Computed values

Compound & Space group & System & Functional & Remark & Result \\
\hline
Al$_{7}$Ag$_{2}$Y$_{3}$ & R$\bar{3}$m, #166 & - & hybrid DFT (HSE06) & - & formation energy from the elements -0.52 eV atom⁻¹ \\
Sc$_{6}$AsS$_{3}$ & P2$_{1}$/m, #11 & - & DFT (r2SCAN) & - & C46 7.0 GPa \\
V$_{3}$SrO$_{7}$ (100) surface & Pnma, #62 & terminated by 2 O over O, from the bulk band edges & r2SCAN+U & - & conduction band minimum below the vacuum level 2.96 eV \\
CrRhGa2 & Fm-3m & - & DFT (r2SCAN) & - & Drude plasma frequency 4.31 eV; rms Fermi velocity ⟨v_F²⟩^(1/2) 4.50 ×10⁵ m/s; product of electrical resistivity ρ and carrier mean free path λ 15.9 ×10⁻¹⁶ Ω m²; current spin polarisation P 16 % \\
Mn$_{6}$YbGe$_{6}$ & Amm2, #38 & - & DFT (r2SCAN) & - & Ge 4s electron count per atom (filled states) 1.4; centroid of the occupied Ge 4s PDOS (E$_{F}$ = 0) -9.00 eV; Ge 4p electron count per atom (filled states) 3.0; centroid of the occupied Ge 4p PDOS (E$_{F}$ = 0) -3.51 eV \\
Na2TiF6 & P321 & - & DFT (r2SCAN) & - & C11 57.1 GPa; C12 26.2 GPa; C13 28.1 GPa; C33 40.3 GPa; C44 16.7 GPa; C14 0.4 GPa \\
RhLa$_{2}$Ge$_{3}$ & P6/mmm, #191 & - & DFT (r2SCAN) & - & ρλ product along the least favorable axis 32.0 ×10⁻¹⁶ Ω m² \\
CaSc3Ni8 & R3m & - & DFT (r2SCAN) & metallic, and in good metals electrons carry most of the heat & bulk modulus divided by modulus of rigidity 2.52; longitudinal sound velocity v$_{L}$ 5.75 km s⁻¹; transverse elastic wave velocity v$_{t}$ 2.93 km s⁻¹; v$_{m}$ 3.28 km s⁻¹; Debye temperature 408 K; minimum phonon thermal conductivity 1.1 W/mK \\